Computed values

When ScSeH in P-6m2, #187 is calculated with LDA, the lowest Γ-point phonon frequency excluding acoustic modes (imaginary reported as negative) is 253.4 1/cm. We ran PET-MAD-S 1.6 (machine-learned potential) on Ru2LaSiAs in I4mm, #107 (+1% (001) biaxial strain, out-of-plane dimension fixed) and found that its lowest Γ-point phonon frequency excluding acoustic modes (imaginary reported as negative) is 92.15 1/cm.